Simulation summary

Q: What does r²SCAN with HSE06 band edges give for NbZn3 on ZnO(10-10) (remark: this method failed its lab check)?
A: The E_c − E_F at the interface is -0.03 eV and the E_F − E_v at the interface is 2.53 eV.

Q: What does r²SCAN+rVV10 give for Ag2SiSe3 [Cc] (remark: without LO-TO splitting)?
A: The ω_max(Γ) is 460 cm-1.

Task: estimate the r²SCAN+SOC result for p-type transport in ordered Hg0.5Cd0.5Se [Cm] (remark: The undoped crystal's own electrons and holes change the coefficient by 10 μV/K or more up to 10¹⁹ per cm³ at 300 K, up to 10¹⁹ at 600 K and up to 10²⁰ at 900 K, and the second set's often at heavier doping and lower temperature too. Those values, of which some even have their sign reversed, hang on the gap, and on giving electrons and holes the same relaxation time. r2SCAN usually makes a gap too narrow. HSE06 gives these bands a gap of 0.54 eV).
Answer: maximum PF/τ at 300 K with a Seebeck coefficient of at least 100 μV/K in magnitude 6.0 ×10¹⁰ W/(m K² s) and maximum PF/τ at 600 K with a Seebeck coefficient of at least 100 μV/K in magnitude 26 ×10¹⁰ W/(m K² s)

Q: What does r2SCAN meta-GGA give for Pt2Ge3 [P63/mmc] (remark: elastically unstable)?
A: The elastic stiffness C11 is 184 GPa, the elastic stiffness C12 is 138 GPa, the elastic stiffness C13 is 94.3 GPa, the elastic stiffness C33 is 264 GPa and the elastic stiffness C44 is -5.4 GPa.

Task: estimate the r2SCAN meta-GGA result for Fe3NiAl4 [P2/m].
Answer: EFG tensor eigenvalue V_zz for Ni 1.54 ×10²¹ V/m², asymmetry parameter η of the Ni EFG tensor 0.46, modulus of the nickel nuclear quadrupole coupling e²Qq/h 6.04 MHz and highest-frequency Ni NQR line 3.13 MHz

Task: estimate the r2SCAN meta-GGA result for a neutral O vacancy in alpha-ZnP2O6 [C2/c] (site 8f at 0.15 0.26 0.19, O-rich).
Answer: ΔE_f without atomic relaxation 4.71 eV and Δμ_tot 0.0 μB

Task: estimate the r2SCAN meta-GGA result for InGd [P4/mmm].
Answer: elastic stiffness C11 63.3 GPa, elastic stiffness C12 55.6 GPa, elastic stiffness C13 50.2 GPa, elastic stiffness C33 88.4 GPa, elastic stiffness C44 50.9 GPa and elastic stiffness C66 39.6 GPa

Task: estimate the r2SCAN meta-GGA result for Ti3Bi3LaO12 [Pc].
Answer: shear modulus 60.4 GPa, modulus of elasticity in tension 148 GPa, negative ratio of transverse to axial strain 0.23, crystal density 7.50 g/cc, B 90.4 GPa and universal anisotropy index A^U 0.39